Calculated properties

| Formula | Space group | Theory | Remark | Result |
|---|---|---|---|---|
| Fe<sub>6</sub>SiGe<sub>2</sub> | P-62m, no. 189 | HSE06 hybrid DFT | doubtful | volume of the unit cell 117.5 Å³; number of atoms in the cell 9; volume per atom 13.05 Å³ |
| Cs<sub>2</sub>CaI<sub>2</sub>Cl<sub>2</sub> | I4/mmm, no. 139 | r²SCAN+D3(BJ) | - | conventional cell volume (14 atoms) 642.4 Å³ |
| BaZrSe<sub>3</sub> | I4/mcm, no. 140 | GGA-PBEsol | - | cell volume (Z = 4) 548.2 Å³ |
| Ca<sub>6</sub>Y<sub>2</sub>Co<sub>4</sub>O<sub>15</sub> | C2, no. 5 | PBE+U | - | unit cell volume (Z = 2) 762.5 Å³ |
| CaScInTeSe<sub>6</sub> | C2, no. 5 | r²SCAN+rVV10 | - | unit cell volume 547.4 Å³; number of formula units Z 2; volume per atom 27.37 Å³ |
| AuPbBi | F-43m, no. 216 | SCAN | - | unit cell volume 336.4 Å³; number of formula units Z 4 |
| FeB-type MnB | Pnma | PET-OMat-S (machine-learned potential) | - | volume of the unit cell 67.05 Å³; number of atoms in the cell 8; volume per atom 8.381 Å³ |
| KBiO<sub>2</sub> | Fdd2, no. 43 | optB86b-vdW | - | unit cell volume (32 atoms) 592.0 Å³ |
| La3YO4Br2I2 | I4mm | HSE06+D3(BJ) | - | cell volume 529.5 Å³; number of formula units Z 2; volume per atom 22.06 Å³ |
| C<sub>10</sub>H<sub>9</sub>CuN<sub>2</sub>O<sub>8</sub> | P-1, no. 2 | r²SCAN+rVV10 | - | cell volume (60 atoms) 541.8 Å³ |
| rock-salt GeC | - | r2SCAN meta-GGA | - | cell volume V (Z = 4) 82.06 Å³ |
| ScNb2Mg | P4/mmm | optB86b-vdW | - | cell volume 76.49 Å³; number of formula units Z 1; volume per atom 19.12 Å³ |